{"formula": "(001)-oriented Pd7Ca3Si4 surface", "sg": "C2/m, monoclinic", "case": "terminated by half a layer of Pd over Pd and Ca", "xc": "r2SCAN", "workfunction [eV]": 3.7}
{"formula": "(010)-oriented CdCu2GeSeS3 surface", "sg": "Cm, monoclinic", "case": "terminated by half a layer of CuS over CdGeSeS", "xc": "r2SCAN", "workfunction [eV]": 5.7}
{"formula": "(0001)-oriented Ir3ScSi7 surface", "sg": "R-3c, rhombohedral", "case": "terminated by 3 Si over Ir3Si", "xc": "r2SCAN", "workfunction [eV]": 5.1}
{"formula": "(11-20)-oriented ZnRh4Sc3 surface", "sg": "R-3m, rhombohedral", "case": "terminated by ZnRh4Sc3 over ZnRh4Sc3", "xc": "r2SCAN", "workfunction [eV]": 4.1}
{"formula": "(100)-oriented Nb4AuP2S20 surface", "sg": "C2/c, monoclinic", "case": "terminated by 3 S over S", "xc": "r2SCAN+rVV10", "workfunction [eV]": 5.2}
{"formula": "Nb6WBi", "sg": "F4132", "case": "(100) surface", "xc": "r2SCAN", "workfunction [eV]": 3.9}
{"formula": "Co6GaSn", "sg": "P4/mmm", "case": "(001) surface", "xc": "r2SCAN", "workfunction [eV]": 4.4}
{"formula": "(001)-oriented Ga2Sc surface", "sg": "Imma, orthorhombic", "xc": "r2SCAN", "workfunction [eV]": 3.3}
{"formula": "(001)-oriented InPd14CoTh4 surface", "sg": "C2/m, monoclinic", "xc": "r2SCAN", "workfunction [eV]": 4.1}
{"formula": "(100)-oriented Al2PtSr surface", "sg": "Cmcm, orthorhombic", "case": "terminated by Al2PtSr over Al2PtSr", "xc": "r2SCAN", "workfunction [eV]": 4.0}
{"formula": "(010)-oriented FeTaB3 surface", "sg": "Cmcm, orthorhombic", "xc": "r2SCAN", "workfunction [eV]": 4.3}
{"formula": "(10-10)-oriented HgRhLa surface", "sg": "P-62m, hexagonal", "xc": "r2SCAN", "workfunction [eV]": 3.1}